PBE predicts that Ag5AuSn2 in Pmm2 has a cell volume V (8 atoms) of 155.6 Å³.
r2SCAN predicts that GeLi4O4 in Cmcm has a unit cell volume (Z = 4) of 342.0 Å³.
LDA predicts that Mn3NNi in Pm-3m has a conventional cell volume of 47.70 Å³ and a number of formula units Z of 1.
PET-OMat-S (machine-learned potential) gives LuB2C2 in P4/mbm a unit cell volume (Z = 2) of 97.31 Å³.
HSE06 gives La3PS2 in Immm a unit cell volume (12 atoms) of 311.5 Å³.
r2SCAN+D3(BJ) gives Ag2Br6Hf in P-31m a conventional cell volume of 261.2 Å³ and a number of formula units Z of 1.
r2SCAN predicts that C4MoTa5 in P4mm has a unit cell volume of 123.8 Å³ and a number of formula units Z of 1.
r2SCAN+D3(BJ) gives 1T-S2Zr a unit cell volume of 68.20 Å³, a number of formula units Z of 1 and a volume per atom of 22.73 Å³.
PET-MAD-S 1.6 (machine-learned potential) predicts that fluorite CdF2 in Fm-3m has a cell volume of 155.9 Å³ and a number of formula units Z of 4.
HSE12 gives InO2Pd in R-3m a conventional cell volume (hexagonal axes, Z = 3) of 166.1 Å³.
PBEsol gives B3C3Li2 in P6_3/mcm a volume of the conventional unit cell of 134.4 Å³ and a number of formula units Z of 2.
PET-OMat-S+D3(BJ) (machine-learned potential) predicts that t-O2Zr has a unit cell volume (Z = 2) of 67.85 Å³.
r2SCAN predicts that CuNbO3 in C2/m has a unit cell volume of 549.3 Å³, a number of atoms in the cell of 40 and a volume per atom of 13.73 Å³.
LDA gives Ge4HfTi3 in Pmmm a volume of the unit cell (8 atoms) of 127.3 Å³.
PET-OMat-S (machine-learned potential) predicts that CdGeTe4Tl2 in I-42m has a cell volume (Z = 2) of 537.5 Å³ and a volume per atom of 33.60 Å³.
r2SCAN predicts that Ca3Cs2O16S4 in P2_1/c has a conventional cell volume of 807.5 Å³ and a number of atoms in the cell of 50.
r2SCAN+rVV10+SOC gives Mg2LiGaS4 in I-42m a unit cell volume (Z = 2) of 339.7 Å³.
r2SCAN predicts that MgScInAl in Pmmm has a unit cell volume of 80.69 Å³, a number of formula units Z of 1 and a volume per atom of 20.17 Å³.
PET-OMat-S (machine-learned potential) gives Au2CuSb4 in R-3m a unit cell volume (hexagonal axes) of 509.2 Å³ and a number of atoms in the cell of 21.
SevenNet-l3i5 (machine-learned potential) gives Ca2Ni3Sn in R-3m a volume of the unit cell (hexagonal axes) of 322.1 Å³, a number of atoms in the cell of 18 and a volume per atom of 17.89 Å³.
r2SCAN predicts that Ga5N3P2 in R3m has a cell volume (hexagonal axes, 30 atoms) of 439.2 Å³ and a volume per atom of 14.64 Å³.
r2SCAN gives AgAuCu2In8 in P422 a unit-cell volume of 251.8 Å³ and a number of formula units Z of 1.
r2SCAN gives Pd3Zn4 in C2/m a volume of the conventional unit cell of 196.1 Å³ and a number of formula units Z of 2.
r2SCANh predicts that Bi2PdO4 in P4/ncc has a unit cell volume of 443.5 Å³, a number of formula units Z of 4 and a volume per atom of 15.84 Å³.
PET-MAD-S 1.6 (machine-learned potential) predicts that Ba2HfO6Ti in Fm-3m (remark: doubtful: the cells may differ in a second way, such as a distortion that only some of them made, so their differences needn't come from the stated change) has a unit cell volume of 544.2 Å³ and a number of formula units Z of 4.
r2SCAN gives GaO4P in C222_1 a conventional cell volume of 335.0 Å³, a number of formula units Z of 4 and a volume per atom of 13.96 Å³.
PBEsol gives Bi2S3Te in P1 a unit cell volume (12 atoms) of 344.7 Å³.
PET-OMat-S (machine-learned potential) gives AlIn6P7 in R3m a cell volume (hexagonal axes) of 1074 Å³ and a number of formula units Z of 3.
r2SCAN predicts that In2HfO5 in Pnma has a conventional cell volume of 409.6 Å³ and a number of formula units Z of 4.
r2SCAN predicts that Cu5O in I4/mmm has a cell volume of 272.9 Å³ and a number of atoms in the cell of 24.
r2SCAN gives InLa5Ru in P4/mmm a unit cell volume (7 atoms) of 215.3 Å³ and a volume per atom of 30.76 Å³.
r2SCAN predicts that NbPRu in F-43m has a unit cell volume (Z = 4) of 197.1 Å³.